Q: What does r2SCAN give for TiPtGa (P63/mmc)?
A: The C<sub>v</sub>(50 K) is 23.7 J/(mol K), the C<sub>v</sub>(100 K) is 49.2 J/(mol K), the C<sub>v</sub>(200 K) is 66.3 J/(mol K), the C<sub>v</sub>(298 K) is 70.8 J/(mol K), the C<sub>v</sub>(600 K) is 73.8 J/(mol K) and the C<sub>v</sub>(1000 K) is 74.4 J/(mol K).

Q: What does r2SCAN give for Li2SbSe3 (C2/m)?
A: The energy above the ground-state hull is 33 meV per atom, the cohesive energy of the solid is 3.02 eV per atom, the density of states at the Fermi level is 0.28 per eV per atom, the unrenormalized Sommerfeld coefficient γ<sub>0</sub> is 4.02 mJ/(mol K²), the D<sub>calc</sub> is 4.82 g/cm3 and the energy of formation including the spin-orbit interaction is -0.803 eV per atom.

Task: estimate the PBEsol+DMFT result for a two-dimensional crystal of hexagonal Ni<sub>2</sub>SnTe<sub>2</sub> (#194) (3-layer-thick film).
Answer: electronic specific-heat coefficient γ 8.025 mJ/(mol K²)

Task: estimate the r2SCAN result for Ba3Ge2Bi (Pmc21).
Answer: energy above the ground-state hull 66 meV per atom, cohesive energy of the solid 3.52 eV per atom, density of states at the Fermi level 0.46 per eV per atom, unrenormalized Sommerfeld coefficient γ<sub>0</sub> 6.54 mJ/(mol K²), D<sub>calc</sub> 5.62 g/cm3 and energy of formation including the spin-orbit interaction -0.829 eV per atom